First-principles data

Crystal; Symmetry; Functional; Bulk modulus B [GPa]
CoPSe; Pbca, no. 61; PBEsol; 154
VS₂Cl₂; P1̄, no. 2; r2SCAN+D4; 25